Computed values

r²SCAN+rVV10 run on tetragonal Tm2PbTe(001) (I4_1/amd) finished: work function φ = 3.99 eV
r2SCAN run on hexagonal W5N6(11-22) (P6_3/mcm) finished: work function φ = 4.47 eV
r2SCAN run on Pr2Pd2In (P4/mbm), (110) surface, ending in Pr over 2 In finished: work function φ = 3.16 eV
LDA run on rhombohedral Na6PdSn2(11-26) (R-3m) finished: work function φ = 2.80 eV
r2SCAN run on NbPd6Au (P4/mmm), (101) surface, ending in half a plane of PdAu over 2 Pd finished: work function φ = 4.81 eV
r2SCAN run on Nb2Tc (I4/mmm), (112) surface finished: work function φ = 3.53 eV
PBEsol run on HfZr3Nb, (010) film, about 14 Å thick (on the ordered crystal's own axes) finished: work function φ = 3.83 eV
r2SCAN run on rhombohedral Mn2Co3Ge(11-23) (R-3m) finished: work function φ = 4.28 eV
r²SCAN+rVV10 run on trigonal W3MoTe2Se4S2(0001) (P3m1), outermost layer Se, subsurface W, Se and Te finished: work function φ = 4.61 eV
mBEEF run on hexagonal VRu3(0001) (P6_3/mmc), 6.3 Å thick finished: work function φ = 4.65 eV
r2SCAN run on cubic Zr2Ir6B(110) (Fm-3m), outermost layer 2 Ir, subsurface Zr2Ir2B finished: work function φ = 4.50 eV
PBEsol run on orthorhombic MoPtPd(010) (Imm2), 9.8 Å thick finished: work function φ = 4.88 eV
r²SCAN+rVV10 run on orthorhombic Sr3Bi2O(110) (Cmcm) finished: work function φ = 3.70 eV
PBEsol run on monoclinic Ho2Re2C3(001) (C2/m) finished: work function φ = 4.60 eV
PBEsol run on hexagonal BaCaNi4Ge2(11-20) (P-6m2), 8.1 Å thick finished: work function φ = 3.44 eV
r²SCAN+rVV10 run on monoclinic CuSn2Sb3(001) (Cc), outermost layer Sb, subsurface 2 Sb finished: work function φ = 5.16 eV